First-principles data

lanthanum copper selenide (LaCuSe2) (R-3m); HSE06; calculated minimum vertical band gap: 3.420 eV
strontium lithium phosphide (SrLiP) (P63/mmc); HSE06@PBE; calculated minimum vertical band gap: 2.269 eV